First-principles data

* Ni₈GaAl in Amm2, No. 38: r2SCAN net magnetic moment 0.30 μB per atom
* Y6Ge3AsS2 in C2/m: r2SCAN elastic constant (C44) 62.0 GPa, elastic constant (C55) 36.7 GPa, elastic constant (C66) 28.2 GPa, elastic constant (C15) 12.8 GPa, elastic constant (C25) -1.8 GPa, elastic constant (C35) -16.2 GPa
* SiGe(110) (F4̄3m) with a ThO₂(110) (Fm3̄m) overlayer, coincidence cell 2: r2SCAN+rVV10 with HSE06 band edges valence offset (film less substrate) -2.76 eV, conduction offset (film less substrate) 2.26 eV
* Hf₀.₀₅W₀.₉₅Se₂ in P6₃/mmc, No. 194, random-alloy phase: r2SCAN+rVV10 formation energy -0.63 eV per atom
* TaWMo₂Si₂Ge₆ in Imm2, No. 44: MACE-MPA-0 (machine-learned potential) volume 15.2 Å³ per atom
* Rb3La2InO6 in C2/m: HSE06 computed band gap 4.21 eV
* Pd₃CuAl₂ in P4/mmm, No. 123: r2SCAN elastic constant (C11) 184 GPa, elastic constant (C12) 169 GPa, elastic constant (C13) 164 GPa, elastic constant (C33) 180 GPa, elastic constant (C44) 91.7 GPa, elastic constant (C66) 95.3 GPa
* Y₂WO₆ in P4₂/mnm, No. 136: r2SCAN energy above hull 95 meV/atom, cohesive energy 6.92 eV/atom, density 6.24 g/cm³, formation energy with spin-orbit coupling -3.220 eV/atom [experimental value: Y2WO6 (P2/c): formation enthalpy -2929 kJ/mol, or -3.373 eV/atom; Y2WO6 (P21/m): density 6630 kg/m³, or 6.63 g/cm³]
* CsNb₃Sb₃ in P3̄m1, No. 164: r2SCAN+rVV10 volume 27.1 Å³ per atom
* ZnS(110) (F4̄3m) with a BN(0001) (P6₃/mmc) overlayer: r2SCAN+rVV10 with HSE06 band edges valence offset (film less substrate) -0.06 eV, conduction offset (film less substrate) 2.06 eV
* amorphous Ni52Ir39Ta9: r2SCAN (remark: a learned potential made the glass; some cells are partly ordered) Kubo-Greenwood resistivity at 300 K 102 μΩ cm
* CaBi₂ZrO₆ in R3, No. 146, under 4.5 GPa: r2SCAN0 computed smallest direct gap 5.378 eV